1. LuSi on Ga2AsP(001): r2SCAN with HSE06 band edges (remark: this method failed its lab check) Φ_Bn 0.88 eV, Φ_Bp 0.93 eV
2. hexagonal La(0001)/hexagonal MoSe2(0001) Schottky contact: r2SCAN+rVV10 with HSE06 band edges (remark: this method failed a lab check: a barrier's change between two metals on one substrate) Φ_Bn 0.44 eV, Φ_Bp 0.97 eV
3. Ge_Ga at the Pt(001)/GaAs(001) interface, incorporated dose: 1.56x10^14 at/cm2: DFT (r2SCAN) (remark: an idealized interface; this method failed its lab check on Si and Ge) electron Schottky barrier height 0.60 eV, p-type SBH 0.36 eV
4. hexagonal Ti(0001)/tetragonal BaCu2O2(100) Schottky contact: r2SCAN+rVV10 with HSE06 band edges (remark: this method failed a lab check: a barrier's change between two metals on one substrate) Φ_Bn 0.403 eV, Φ_Bp 2.18 eV
5. 4H-SiC(0001)/Pt5Ga3 interface: r2SCAN with HSE06 band edges (remark: this method failed its lab check) Φ_Bn 1.76 eV, Φ_Bp 1.37 eV
6. amorphous Si0.7Hf0.3O2 on monolayer WSe2: r2SCAN with hybrid band edges (remark: a learned potential made the glass; this method failed its lab check) conduction band discontinuity (barrier for electrons) 1.979 eV, valence band discontinuity (barrier for holes) 4.705 eV
7. CdTe(001)/ZrGe2 interface: r2SCAN with HSE06 band edges (remark: this method failed a lab check: a barrier's change between two contacts on one III–V crystal; this method failed a lab check: a barrier's change between two nitrides or other such compounds on Si or Ge) Φ_Bn 0.374 eV, Φ_Bp 0.869 eV
8. AlSb(001)/Mo3P interface: r2SCAN with HSE06 band edges (remark: this method failed its lab check) Φ_Bn 1.07 eV, Φ_Bp 0.50 eV
9. Si(001)/Ni2Si interface, with Pd segregated at the interface: r2SCAN with HSE06 band edges (remark: this method failed its lab check) Φ_Bn 0.58 eV, Φ_Bp 0.54 eV
10. Pd(111) on a layered boron nitride-type BN(0001) substrate: r2SCAN+rVV10 with HSE06 band edges Φ_Bn 3.45 eV
11. cubic LaMg(110)/cubic LaAlO3(110) Schottky contact: r2SCAN+rVV10 with HSE06 band edges (remark: this method failed a lab check: a barrier's change between two metals on one substrate) Φ_Bn 0.49 eV, Φ_Bp 4.38 eV
12. Fe(110) on SrO-ended SrTiO3(001) (cubic perovskite structure): r2SCAN+rVV10 with HSE06 band edges Φ_Bn 0.29 eV
13. Im-3m Mo(100) on P4/nmm SrTiN2(001): r2SCAN+rVV10 with HSE06 band edges (remark: this method failed a lab check: a barrier's change between two metals on one substrate) Φ_Bn 0.0479 eV, Φ_Bp 1.87 eV
14. O-terminated diamond(110)/Mo3Si interface: r2SCAN with HSE06 band edges (remark: this method failed its lab check) Φ_Bn 2.94 eV, Φ_Bp 2.36 eV
15. amorphous Nb0.8Hf0.2O2.4 on GaN: r2SCAN with hybrid band edges (remark: a learned potential made the glass; this method failed a lab check: barrier for electrons) conduction band discontinuity (barrier for electrons) 0.664 eV
16. cubic VN(100)/tetragonal Ba2ZrO4(001) Schottky contact: r2SCAN+rVV10 with HSE06 band edges (remark: this method failed a lab check: a barrier's change between two metals on one substrate) Φ_Bn 0.903 eV, Φ_Bp 3.71 eV
17. fcc Al(110)/triclinic Te3SeO8(001) Schottky contact: r2SCAN+rVV10 with HSE06 band edges (remark: this method failed a lab check: a barrier's change between two metals on one substrate) Φ_Bn 0.71 eV, Φ_Bp 3.20 eV
18. cubic LaS(100)/tetragonal MgSiAs2(001) Schottky contact: r2SCAN+rVV10 with HSE06 band edges (remark: this method failed a lab check: a barrier's change between two metals on one substrate) Φ_Bn 1.18 eV, Φ_Bp 0.576 eV
19. Ge(001)/Ni interface: r2SCAN with HSE06 band edges Φ_Bn 0.581 eV, Φ_Bp 0.0718 eV [observed: Ni on Ge: Schottky barrier for electrons 0.49 eV (n-type)]
20. Y3Si5 on Si(001), with segregated Zn: r2SCAN with HSE06 band edges (remark: this method failed its lab check) Φ_Bn 0.24 eV, Φ_Bp 0.88 eV
21. diamond(110)/NiGa interface: r2SCAN with HSE06 band edges (remark: this method failed its lab check) Φ_Bn 4.27 eV, Φ_Bp 1.03 eV
22. AlGaAs2(110)/ErPt2 interface: r2SCAN with HSE06 band edges (remark: this method failed its lab check; 4f levels left out) Φ_Bn 0.85 eV, Φ_Bp 0.88 eV
23. δ-NbN(100)/tetragonal BaSrTi2O6(100) [perovskite (110)] Schottky contact: r2SCAN+rVV10 with HSE06 band edges (remark: this method failed a lab check: a barrier's change between two metals on one substrate) Φ_Bn 0.03 eV, Φ_Bp 3.28 eV
24. orthorhombic Ru4Si3(010)/scheelite-type SrZnF4(001) Schottky contact: r2SCAN+rVV10 with HSE06 band edges (remark: this method failed a lab check: a barrier's change between two metals on one substrate) Φ_Bn 1.89 eV, Φ_Bp 5.77 eV